First-principles data

At the r2SCAN+rVV10 level, Ba3Bi2O (Cmcm) shows an optical transmission window width above the lowest-energy plasmon of 0.00 eV, a hyperbolic bandwidth of 1.58 eV, a CIE 1976 a,b chroma of 6, a CIELAB L* of 58, a colour coordinate a* of 5 and a b* color value (+ yellow, − blue) of -3.